Calculated properties

| crystal | space group | theory | result |
|---|---|---|---|
| Na2Se4SiZn | I-4 | HSE | volume of the conventional unit cell 415.7 Å³; number of atoms in the cell 16; volume per atom 25.98 Å³ |
| Ta4Si (tantalum silicide) | P2_1/m | r²SCAN | volume of the conventional unit cell (Z = 8) 681.2 Å³ |
| intermetallic Co3Ni4 | Immm | r²SCAN | volume of the conventional unit cell (14 atoms) 148.5 Å³ |
| B3BaC2N | C2 | r²SCAN | volume of the conventional unit cell (14 atoms) 186.9 Å³ |
| Pd2NiGe4 (palladium nickel germanide) | R-3m | SevenNet-l3i5 (machine-learned potential) | volume of the conventional unit cell (hexagonal axes, 21 atoms) 348.7 Å³ |
| MnGa2F6 (manganese gallium fluoride) | C2/c | r²SCAN+U | volume of the conventional unit cell (Z = 4) 537.5 Å³; volume per atom 14.93 Å³ |
| Mg4Pt4Zn3In | P-43m | r²SCAN+D3(BJ)-ATM | volume of the conventional unit cell 227.1 Å³; number of atoms in the cell 12 |
| Cd2S3Se2Zn3 | Immm | r²SCAN | volume of the conventional unit cell (20 atoms) 379.2 Å³ |
| C16H24Br2N4O2S2 | P-1 | r²SCAN+rVV10 | volume of the conventional unit cell 497.0 Å³; number of formula units Z 1; volume per atom 9.940 Å³ |
| 3R-CaSi2 | R-3m | r²SCAN | volume of the conventional unit cell (hexagonal axes) 201.7 Å³; number of atoms in the cell 9; volume per atom 22.41 Å³ |
| chalcopyrite copper gallium ditelluride | - | HSE06+D3 | volume of the conventional unit cell (Z = 4) 419.8 Å³ |
| Cd3SSnTe3 | Cm | r²SCAN | volume of the conventional unit cell (32 atoms) 989.6 Å³ |
| KBaPS4 | Pnma | r²SCAN | volume of the conventional unit cell 796.3 Å³; number of atoms in the cell 28 |
| Mg2CdZn3O6 (magnesium cadmium zinc oxide) | P3m1 | MACE-MPA-0 (machine-learned potential) | volume of the conventional unit cell (Z = 1) 126.4 Å³ |
| AuRhS2 | R-3m | HISS | volume of the conventional unit cell (hexagonal axes, 12 atoms) 225.5 Å³ |
| WSi (tungsten silicide) | P-6m2 | AM05 | volume of the conventional unit cell (2 atoms) 29.18 Å³ |
| HfCo3B (hafnium cobalt boride) | Pm-3m | r²SCAN | volume of the conventional unit cell 56.65 Å³; number of atoms in the cell 5; volume per atom 11.33 Å³ |
| Lu2S3 | Pnma | HSE06+D3(BJ) | volume of the conventional unit cell 390.8 Å³; number of formula units Z 4 |
| Au3GaBi2 | I4/mmm | SevenNet-0 (machine-learned potential) | volume of the conventional unit cell (Z = 2) 296.9 Å³ |
| PbGdAgS3 (lead gadolinium silver sulfide) | C2/m | r²SCAN | volume of the conventional unit cell (Z = 4) 563.5 Å³; volume per atom 23.48 Å³ |
| La10OSe14 | I4_1/acd | r²SCANh | volume of the conventional unit cell (200 atoms) 5406 Å³; volume per atom 27.03 Å³ |
| S2TaTe2W | P3m1 | rev-vdW-DF2 | volume of the conventional unit cell 262.2 Å³; number of formula units Z 2; volume per atom 21.85 Å³ |
| CHf3N2 | Immm | PET-OMat-S (machine-learned potential) | volume of the conventional unit cell (Z = 2) 143.6 Å³ |
| CFe2Ge2Ho2Mn2N | C2/m | r²SCAN | volume of the conventional unit cell 287.2 Å³; number of atoms in the cell 20 |